Computed values

[r2SCAN] ScPtAl5 (P4/mmm): conventional cell volume = 120.1 Å³, number of formula units Z = 1
[PBE] InAlBAs3 (P3m1): cell volume = 132.9 Å³, number of formula units Z = 1
[r²SCAN+SOC] CaPdF5 (C2/c): unit cell volume (Z = 4) = 429.6 Å³
[r2SCAN] rhombohedral YOF (R-3m): unit cell volume (hexagonal axes) = 236.0 Å³, number of formula units Z = 6, volume per atom = 13.11 Å³
[PBEsol] beryllium cadmium sulfide (Be4CdS5) (I-4m2): volume of the conventional unit cell = 318.5 Å³, number of atoms in the cell = 20
[PBE] zinc tin cadmium oxide (ZnSn2CdO4) (P4mm): unit cell volume = 141.9 Å³, number of formula units Z = 1
[r2SCAN] K3NaPu2O6 (C2/c): cell volume V (48 atoms) = 786.2 Å³, volume per atom = 16.38 Å³
[SevenNet-0+D3(BJ) (machine-learned potential)] potassium copper oxide (KCuO) (I4/mmm): volume of the unit cell = 461.2 Å³, number of atoms in the cell = 24
[PET-OMat-S (machine-learned potential)] silver aluminum sulfide (AgAl2S4) (I4/mmm): unit cell volume = 304.3 Å³, number of atoms in the cell = 14
[r²SCAN+D3(BJ)] potassium selenide (K2Se3) (Cmc2_1): unit cell volume = 595.7 Å³, number of formula units Z = 4
[LDA] Rh3As2 (P-3m1): unit cell volume (Z = 1) = 75.33 Å³, volume per atom = 15.07 Å³
[PBEsol] scandium zirconium nitride (Sc3Zr2N4) (R-3m): conventional cell volume (hexagonal axes, 27 atoms) = 347.5 Å³
[r2SCAN] lanthanum copper telluride (LaCuTe2) (P2_1/c): cell volume = 453.9 Å³, number of formula units Z = 4
[r²SCAN+U] potassium copper oxide (KCuO2) (Cmcm): volume of the unit cell (Z = 4) = 276.2 Å³, volume per atom = 17.26 Å³
[HSE06] barium strontium iridium oxide (BaSr2IrO6) (C2/m): unit cell volume (Z = 2) = 316.6 Å³
[r2SCAN] CoZnGa (Pmmm): cell volume V (Z = 1) = 44.10 Å³